PBEsol run on Ba3Cu6SiGe2 (C2/m), +0.75% biaxial strain in the (001) plane (remark: doubtful) finished: ΔE vs. the undeformed cell = 1.408 meV atom⁻¹
LDA run on In2B2Al3As7 (R3m), -1% biaxial strain in the (0001) plane finished: ΔE vs. the undeformed cell = 2.146 meV atom⁻¹, ⟨σ_∥⟩ (tension positive) = -1.553 GPa
PET-MAD-S 1.6 (machine-learned potential) run on Ti2TaAl3 (Cmmm), -3.6% uniaxial strain along [100], other dimensions held finished: ΔE vs. the undeformed cell = 10.74 meV atom⁻¹, longitudinal stress in uniaxial tension (+) or compression (−) = -5.953 GPa
r2SCAN run on chalcopyrite GaAgS2 (I-42d), +1.6% biaxial strain in the (110) plane, other dimensions held (remark: doubtful: two programs disagree under PBEsol) finished: ΔE vs. the undeformed cell = 4.825 meV atom⁻¹
PET-OMAD-S (machine-learned potential) run on Mo2Zr3HfSi4 (Amm2), -1% biaxial strain in the (001) plane finished: ΔE vs. the undeformed cell = 3.089 meV atom⁻¹, ⟨σ_∥⟩ (tension positive) = -3.023 GPa
SCAN+rVV10 run on TiGeO4 (I-4m2), -3% biaxial strain in the (001) plane, other dimensions held finished: ΔE vs. the undeformed cell = 37.83 meV atom⁻¹, ⟨σ_∥⟩ (tension positive) = -18.11 GPa
vdW-DF3-opt2 run on Cu4Pb4TeSSe4 (P-1), +2.4% biaxial strain in the (100) plane finished: ΔE vs. the undeformed cell = 2.126 meV atom⁻¹, ⟨σ_∥⟩ (tension positive) = 0.613 GPa
PET-OMat-S (machine-learned potential) run on GaPt2Fe (I4/mmm), -2% uniaxial strain along [001] finished: ΔE vs. the undeformed cell = 2.918 meV atom⁻¹, longitudinal stress in uniaxial tension (+) or compression (−) = -2.675 GPa
AM05 run on Al2GaBN4 (I-4), -3% biaxial strain in the (001) plane finished: ΔE vs. the undeformed cell = 19.84 meV atom⁻¹, ⟨σ_∥⟩ (tension positive) = -11.52 GPa
PET-OMAD-S+D3(BJ) (machine-learned potential) run on zircon-type ScVO4 (I41/amd), +2% biaxial strain in the (001) plane finished: ΔE vs. the undeformed cell = 7.587 meV atom⁻¹, ⟨σ_∥⟩ (tension positive) = 5.120 GPa
PBEsol run on LiCaCoH6 (F-43m), -2% biaxial strain in the (110) plane finished: ΔE vs. the undeformed cell = 2.161 meV atom⁻¹, ⟨σ_∥⟩ (tension positive) = -2.142 GPa
SevenNet-0 (machine-learned potential) run on chalcopyrite ZnGeP2, -0.5% biaxial strain in the (110) plane finished: ΔE vs. the undeformed cell = 0.329 meV atom⁻¹, ⟨σ_∥⟩ (tension positive) = -0.513 GPa